* MgGeO3 (No. 61): hybrid DFT (HSE06) cell volume V (80 atoms) 906.4 Å³
* Ag6GeO4(SO4) (No. 141): r2SCANh cell volume V 894.1 Å³, number of atoms in the cell 64, volume per atom 13.97 Å³
* CoS2 (P42/nmc): r2SCAN+rVV10 cell volume V 115.3 Å³, number of formula units Z 2, volume per atom 19.21 Å³
* LaPbAlSnO6 (No. 216): DFT (LDA) cell volume V 469.1 Å³, number of atoms in the cell 40
* InAl2Sb3 (No. 9): DFT (r2SCAN) cell volume V 748.6 Å³, number of atoms in the cell 24, volume per atom 31.19 Å³
* Sb2Fe2Ga2O9 (Pbam): PBE+U cell volume V 411.0 Å³, number of atoms in the cell 30, volume per atom 13.70 Å³
* Zn2Cd2SSe2Te (No. 1): Stillinger-Weber (force field) cell volume V 206.7 Å³, number of atoms in the cell 8
* ZnAlAsSe (No. 160): r2SCANh cell volume V (hexagonal axes, Z = 3) 272.5 Å³, volume per atom 22.71 Å³
* Cs4Pb4I9Br3 (Pm): PET-MAD-S 1.6 (machine-learned potential) cell volume V 885.9 Å³, number of formula units Z 1
* cinnabar-type CdTe: LDA+SOC cell volume V 175.8 Å³, number of formula units Z 3
* Ta2WTi (No. 123): DFT (r2SCAN) cell volume V (Z = 1) 68.88 Å³
* Zr3Os3SiP2 (No. 189): DFT-PBEsol cell volume V 137.2 Å³, number of formula units Z 1, volume per atom 15.25 Å³